DFT results

According to r²SCAN+rVV10, FeNbTe3 (P21/m) has a unit cell volume of 267.9 Å³ and a number of formula units Z of 2.
At the PET-OMat-S (machine-learned potential) level, WRu (P4_2/mmc) shows a unit cell volume (Z = 4) of 122.6 Å³.
At the r2SCAN meta-GGA level, Nb3VS6 (P6322) shows a unit cell volume of 356.0 Å³ and a number of formula units Z of 2.
According to DFT (PBEsol), Zr3IrCu2Zn3 (P-62m) has a unit cell volume (Z = 1) of 142.5 Å³.
At the r2SCAN meta-GGA level, CoAlO3 (R-3) shows a unit cell volume (hexagonal axes, 30 atoms) of 255.6 Å³.
At the DFT (PBEsol) level, V5C6 (Cmmm) shows a unit cell volume of 182.3 Å³ and a number of atoms in the cell of 22.
At the r²SCAN+D3(BJ)-ATM level, Hf4ZrS6Se4 (P3m1) shows a unit cell volume of 356.5 Å³ and a number of atoms in the cell of 15.
According to r2SCAN meta-GGA, YAg2Si2 (I4/mmm) has a unit cell volume of 183.7 Å³ and a number of formula units Z of 2.
According to PET-OMat-S (machine-learned potential), AgSn2Sb3 (Cc) has a unit cell volume (24 atoms) of 849.4 Å³.
According to r²SCAN+rVV10, KCa2YBr8 (P2/m) has a unit cell volume of 402.8 Å³ and a number of formula units Z of 1.
According to SCAN, Ti3Sn (Pm-3m) has a unit cell volume (Z = 1) of 70.97 Å³.
At the r2SCAN meta-GGA level, Ag4Hf3S8 (P2_13) shows a unit cell volume of 1308 Å³, a number of atoms in the cell of 60 and a volume per atom of 21.80 Å³.
According to HISS, TaP (Pnma) has a unit cell volume (8 atoms) of 126.7 Å³.
According to SevenNet-0 (machine-learned potential), C14 NbCo2 (P63/mmc) has a unit cell volume of 153.8 Å³ and a number of formula units Z of 4.
At the PET-OMat-S (machine-learned potential) level, Sr3Mn2NiO9 (P-3m1) shows a unit cell volume of 179.0 Å³, a number of formula units Z of 1 and a volume per atom of 11.93 Å³.
At the r2SCAN meta-GGA level, SrAu4Si2 (Cmmm) shows a unit cell volume of 270.9 Å³, a number of formula units Z of 2 and a volume per atom of 19.35 Å³.
At the r2SCAN meta-GGA level, Ag5Pb2O6 (P-31m) shows a unit cell volume of 198.1 Å³ and a number of atoms in the cell of 13.
At the r2SCAN meta-GGA level, MoB (I4_1/amd) shows a unit cell volume of 165.2 Å³, a number of formula units Z of 8 and a volume per atom of 10.32 Å³.
According to PET-MAD-S 1.6 (machine-learned potential), In2AlGaO6 (R3) has a unit cell volume (hexagonal axes) of 317.8 Å³ and a number of atoms in the cell of 30.
At the r2SCAN meta-GGA level, RaSr7Ta32O88 (P312) shows a unit cell volume of 1687 Å³ and a number of formula units Z of 1.
At the r2SCAN meta-GGA level, GaAlBAs3 (Imm2) shows a unit cell volume (12 atoms) of 235.4 Å³.
According to HSE06 hybrid DFT, Pb4CdSnS6 (P-3m1) has a unit cell volume of 301.2 Å³ and a number of atoms in the cell of 12.
At the rVV10 level, Sn2PtS3Se3 (P3m1) shows a unit cell volume (9 atoms) of 212.0 Å³ and a volume per atom of 23.55 Å³.
At the r2SCAN meta-GGA level, MgMo2O4 (Fd-3m) shows a unit cell volume of 650.2 Å³ and a number of atoms in the cell of 56.